Calculated properties

According to PET-MAD-S 1.6+D3(BJ) (machine-learned potential), C7H10O5 (space group P21, no. 4) has a volume of the conventional unit cell of 387.9 Å³ and a number of formula units Z of 2. According to DFT (LDA), CoSe (space group R-3m, no. 166) has a unit cell volume (hexagonal axes, Z = 6) of 208.2 Å³. At the HSE06+D3(BJ) level, C18H10O2 (space group P21/c, no. 14) shows a unit cell volume (60 atoms) of 598.9 Å³. At the DFT-PBEsol level, NbP (space group I41md) shows a unit-cell volume of 124.3 Å³ and a number of formula units Z of 4. At the DFT-PBE level, W2CrO9 (space group Cmmm, no. 65) shows a cell volume V of 351.0 Å³ and a number of formula units Z of 2. According to r²SCAN+rVV10, C16H17F3N2O2 (space group P-1) has a volume of the conventional unit cell (80 atoms) of 720.0 Å³. At the DFT-r2SCAN level, SrSc4Ag5 (space group P4/mmm, no. 123) shows a cell volume (10 atoms) of 214.6 Å³. According to DFT-PBEsol, CsK (space group P4/mmm, no. 123) has a unit cell volume of 172.7 Å³ and a number of formula units Z of 1. According to DFT-r2SCAN, RhB (space group P63/mmc, no. 194) has a volume of the unit cell (Z = 2) of 40.40 Å³ and a volume per atom of 10.10 Å³. At the Hartree-Fock level, Ga3Al3P4Sb2 (space group P3m1, no. 156) shows a unit cell volume (12 atoms) of 289.8 Å³. According to revPBE+D3, nickelphosphide (Ni3P) has a unit cell volume (Z = 8) of 333.1 Å³. At the DFT-PBEsol level, Nb2N3 (space group Pnma, no. 62) shows a unit-cell volume of 196.1 Å³, a number of atoms in the cell of 20 and a volume per atom of 9.805 Å³. At the DFT-r2SCAN level, PdAu3Al4 (space group R3, no. 146) shows a unit cell volume (hexagonal axes, 24 atoms) of 379.7 Å³. According to DFT-r2SCAN, K3Cu8Te10 (space group Immm, no. 71) has a unit-cell volume of 1120 Å³ and a number of formula units Z of 2. At the r²SCAN+rVV10 level, Bi2ZnTe4 (space group R3m) shows a unit cell volume (hexagonal axes, 21 atoms) of 707.9 Å³. At the DFT-PBEsol level, Co4PtNiAl2 (space group Cmmm, no. 65) shows a unit cell volume of 186.5 Å³ and a number of atoms in the cell of 16.